Calculated properties

crystal  symmetry  system  functional  formation energy [eV/atom]
In2Te3  P1  two-dimensional (2D) nanosheet, 1L  rVV10  -0.2